{"compound": "PbH3F", "space_group": "Pnma", "method": "r2SCAN+D3(BJ)", "cell volume per atom [Å3/atom]": 15.1}
{"compound": "monoclinic Sc2CaTe4", "space_group": "P2/m", "method": "r2SCAN+rVV10", "cell volume per atom [Å3/atom]": 31.1}
{"compound": "cubic CSe2", "space_group": "Pa-3", "system": "at 0.5 GPa", "method": "HSE06+D3", "cell volume per atom [Å3/atom]": 31.1}
{"compound": "hexagonal GaY3N2", "space_group": "P6_3/mmc", "method": "r2SCAN meta-GGA", "cell volume per atom [Å3/atom]": 18.0}
{"compound": "monoclinic Rh2Mg3La7", "space_group": "Cm", "method": "r2SCAN meta-GGA", "cell volume per atom [Å3/atom]": 30.1}
{"compound": "rhombohedral Pd2Mo", "space_group": "R-3m", "method": "BEEF-vdW", "cell volume per atom [Å3/atom]": 15.7}
{"compound": "rhombohedral InTiF6", "space_group": "R-3", "method": "DFT-LDA", "remark": "doubtful: it relaxed to a cell whose proportions differ from the given one's by over 8%", "cell volume per atom [Å3/atom]": 13.0}
{"compound": "tetragonal MoGeSi", "space_group": "P4/nmm", "method": "r2SCAN meta-GGA", "cell volume per atom [Å3/atom]": 15.0}
{"compound": "monoclinic Sc2Pr2SrO7", "space_group": "P2_1", "method": "r2SCAN+rVV10", "cell volume per atom [Å3/atom]": 14.0}
{"compound": "orthorhombic GaRh5Y6", "space_group": "Immm", "method": "r2SCAN meta-GGA", "cell volume per atom [Å3/atom]": 20.4}
{"compound": "orthorhombic MnMgO2", "space_group": "Pmmn", "method": "r2SCAN+U", "cell volume per atom [Å3/atom]": 10.2}
{"compound": "Co4Ni5Pt", "space_group": "Amm2", "method": "CHGNet 0.3.0 (machine-learned potential)", "cell volume per atom [Å3/atom]": 11.3}